Calculated properties

r2SCAN+rVV10 gives ordered Hg0.125Cd0.875Te (No. 216) a pressure coefficient of the highest-frequency mode of 7.2 cm-1/GPa, a Gruneisen parameter of the highest phonon mode of 2.10, a lowest mode Grüneisen parameter γi, excluding modes below 50 cm-1 of 0.6 and a bulk modulus of 43 GPa.